DFT results

derived from AMSET without the carriers' screening of phonons (r2SCAN's bands fitted to HSE06's, with spin-orbit coupling), and from the phonons' Boltzmann equation (r2SCAN) predicts that MgHgTe2 [I-42d] (temperature: 300) has a peak p-type ZT at 600 K with the lattice thermal conductivity scaled from 300 K of 0.803.
r2SCAN+rVV10 predicts that an Ag(110) [Fm-3m]/BaTe2(112) [I4/mcm] junction has a smallest cross-interface atomic separation of 2.77 Å and a dipole-induced potential shift at the interface of 0.489 eV.
DFT-r2SCAN gives LiSrY2(BO3)3 [P321] a V_zz at the Li nucleus of -0.164 ×10²¹ V/m², a quadrupole asymmetry parameter for lithium of 0.30, an abs(C_Q) for Li of 0.159 MHz, a highest ν_NQR(Li) of 0.081 MHz, a V_zz at the Sr nucleus of 5.82 ×10²¹ V/m² and a quadrupole asymmetry parameter for strontium of 0.06.
DFT-r2SCAN gives Fe3IrPd12 [P4/mmm] an average atomic basin volume of iron from Bader analysis of 10.8 Å3, an average atomic basin volume of palladium from Bader analysis of 15.3 Å3 and an average atomic basin volume of iridium from Bader analysis of 16.6 Å3.
BEEF-vdW predicts that NaGaTe2 [I4/mcm] has an average volume per atom of 30 Å^3/atom.
DFT-PBEsol gives Zr2Ta2Rh [I4/mmm] a K_0 of 167 GPa.
DFT-PBEsol predicts that Tl2HSBr [P4mm] has a lowest zone-center optical phonon frequency (negative if imaginary) of -228.4 1/cm.
r2SCAN+U predicts that NiCoTeO6 [P42nm] has a K_0 of 195 GPa.
HSE06+D3(BJ) predicts that HfTiSe2Te2 [P-3m1] (+0.5% uniaxial strain along [11-20]) has a lowest zone-center optical phonon frequency (negative if imaginary) of 36.30 1/cm.
r2SCAN+rVV10 predicts that C9H6N2O3 [P21/c] has an E_f of 0.0 eV/atom.
r2SCAN with HSE06 band edges predicts that an interstitial H atom in AgAl3As2Se2 [P-4m2] (in the growth that favours it most) has a formation energy at the VBM for charge state +1 of 0.86 eV and a formation energy at the VBM for charge state -1 of 2.85 eV.
DFT-HSE06 gives WV2C2 [R-3m] an E_f of -0.3 eV/atom.